First-principles data

compound; symmetry; system; theory; phonon thermal conductivity in the a direction inside one 100 nm grain [W m⁻¹ K⁻¹]; b-axis lattice thermal conductivity of a single 100 nm grain [W m⁻¹ K⁻¹]; lattice thermal conductivity κL of an individual 100 nm crystallite along the c axis [W m⁻¹ K⁻¹]
OsGa3; P42/mnm, tetragonal; at a temperature of 600 K; r2SCAN; 2.4; 2.4; 2.0
Ba3CoScO6; R-3c; at 600 K; r2SCAN+U; 1.9; 1.9; 5.4